DFT results

CuAg3Cd2Ge2S4Se4 in No. 5 by HSE06 hybrid DFT -> unit cell volume (32 atoms) 769.6 Å³, volume per atom 24.05 Å³
Hg3BeSe2Te2 in R3m by HSE06 hybrid DFT -> unit cell volume (hexagonal axes, Z = 3) 701.8 Å³